First-principles data

| Compound | Symmetry | Theory | Result |
|---|---|---|---|
| AlAu₂ | P6₃/mmc | PBEsol | cell volume (6 atoms) 102.5 Å³ |
| AlY₂Zn₇ | P4̄m2 | r²SCAN | unit cell volume 177.8 Å³; number of atoms in the cell 10 |
| LiMgO₆Os₂ | R32 | PBE | unit cell volume (hexagonal axes) 314.3 Å³; number of atoms in the cell 30; volume per atom 10.48 Å³ |
| Ba₃O₆Te | P1̄ | HSE06 | cell volume 1323 Å³; number of formula units Z 8; volume per atom 16.54 Å³ |
| BeRh₃SiZn | P3m1 | r²SCAN | volume of the unit cell (Z = 1) 72.72 Å³; volume per atom 12.12 Å³ |
| Ca₂MgS₃ | P3̄m1 | r²SCAN | unit cell volume 127.1 Å³; number of atoms in the cell 6; volume per atom 21.19 Å³ |
| Pd2CuZn | Fm-3m | r²SCAN | unit cell volume (16 atoms) 216.0 Å³ |
| Bi₂CoSc₄Zr₂ | Amm2 | PBEsol | volume of the unit cell (Z = 2) 387.1 Å³ |
| BaTe3 | P-421m | r2SCANh | cell volume V 289.7 Å³; number of formula units Z 2 |
| MgZnPbMnO6 | R3 | r²SCAN | unit-cell volume (hexagonal axes) 325.7 Å³; number of atoms in the cell 30; volume per atom 10.86 Å³ |
| sigma-AlTa₂ | - | vdW-DF-cx | cell volume 502.8 Å³; number of atoms in the cell 30 |
| C₂NbSi | P6₃mc | SevenNet-l3i5 (machine-learned potential) | cell volume V (8 atoms) 98.82 Å³ |
| AgAu₃In | P3m1 | PBE+D3 | conventional cell volume 101.9 Å³; number of formula units Z 1 |
| BiInTe₂ | C2/m | r²SCAN | conventional cell volume (Z = 4) 609.7 Å³ |
| Ni₆PdPt₂ | P4₂/mnm | PET-OMat-S (machine-learned potential) | cell volume (Z = 2) 224.5 Å³; volume per atom 12.47 Å³ |
| B₂Fe₂Ga | Cmmm | HSE06 | volume of the conventional unit cell 92.20 Å³; number of atoms in the cell 10 |